Computed values

Q: What does rVV10 give for SnCo2U2 [P4/mbm] (remark: doubtful)?
A: The conventional cell volume (Z = 2) is 188.5 Å³.